Within DFT-r2SCAN, CNTi3Zn (space group P-3m1, #164) is found to have a lightness in the CIE L*a*b* color space of 76, a color coordinate a* of 2, a CIELAB b* of -2 and a metric chroma C*_ab of 3.
MnSbSe4 (space group C2/m) (at 600 K) was studied in r2SCAN+rVV10 (remark: metallic, and in good metals electrons carry most of the heat; the lattice part leaves out scattering by electrons, so may be too high), where its κ_L along a equals 0.74 W/m-K, its lattice contribution to the b-axis thermal conductivity equals 5.3 W/m-K and its κ_L along c equals 4.3 W/m-K.
Within DFT-r2SCAN, Cu3O11V2 (space group C2/m, #12) (remark: has imaginary modes) is found to have a min. phonon freq. (imag. as negative) of -97 1/cm.
Within r2SCAN with HSE06 band edges, an O atom occupying a N lattice site in wurtzite-derived Mg2N3Sb (space group Cmc2_1, #36) (Wyckoff site 8b, x = 0.16, y = 0.17, z = 0.39, at equilibrium with the host's decomposition phases) (remark: further charges may be stable) is found to have a formation energy in the -1 charge state with the Fermi level at the valence band maximum of 4.68 eV.
AlF5In2 (space group I4mm, #107) was studied in r2SCAN+rVV10, where its shear modulus equals 2.5 GPa, its elastic modulus equals 7.2 GPa, its Poisson coefficient equals 0.43, its crystal density equals 3.92 g/cc, its modulus of hydrostatic compression equals 16.1 GPa and its universal anisotropy factor A_U equals 0.50.
Within r2SCAN+rVV10 with HSE06 band edges, Sr on Ag's site in Ag2CdSnS4 (space group Pc) (site 2a at 0 0.16 0, in the growth that favours it most) is found to have a formation energy in the +1 charge state with the Fermi level at the valence band maximum of 0.01 eV, a formation energy in the 0 charge state with the Fermi level at the valence band maximum of 1.57 eV and a formation energy in the -1 charge state with the Fermi level at the valence band maximum of 3.45 eV.
Rb3Co(CN)6 (rubidium cobalticyanide) (space group P2_1/c, #14) was studied in DFT-r2SCAN, where its optical dielectric constant equals 2.39, its ionic permittivity equals 2.80, its refractive index equals 1.55, its optical birefringence equals 0.016, its sub-bandgap reflectance equals 0.046 and its electronic contribution to the polarizability equals 24.0 Å³ per formula unit.
Within r2SCAN and r2SCAN+rVV10, AgAlSiTe4 (space group I-4, #82) (remark: signs depend on the cell's orientation) is found to have an ionic part of the EO coefficient r41 of -0.90 pm/V, an ionic part of the EO coefficient r63 of -0.32 pm/V, an ionic part of the EO coefficient r51 of 0.59 pm/V and an ionic part of the EO coefficient r13 of 0.17 pm/V.
CrNiSb2 (space group P-3m1) was studied in DFT-r2SCAN, where its number of electrons in occupied 3d states per Cr atom equals 5.0, its barycentre of the filled part of the Cr 3d band referenced to the Fermi energy equals -2.07 eV, its number of electrons in occupied 3d states per Ni atom equals 8.9, its barycentre of the filled part of the Ni 3d band referenced to the Fermi energy equals -2.47 eV, its number of electrons in occupied 5s states per Sb atom equals 1.7 and its barycentre of the filled part of the Sb 5s band referenced to the Fermi energy equals -9.93 eV.
ordered Li2Se0.5S0.5 (space group I4_1/amd, #141) was studied in DFT-r2SCAN, where its formation energy per atom equals -1.46 eV per atom.
C4H5BrN2S (space group Pca2_1, #29) was studied in r2SCAN+rVV10, where its stiffness matrix element C44 equals 10.6 GPa, its stiffness matrix element C55 equals 1.1 GPa and its stiffness matrix element C66 equals 0.1 GPa.
Within DFT-r2SCAN, Ge5SeS4 (space group C2/m) is found to have a Δa/a_0 in percent at a ΔV/V_0 of 1% of 0.33, a Δb/b (%) per 1% ΔV/V of 0.28 and a relative change in cell parameter c (%) for a relative volume change of 1% of 0.37.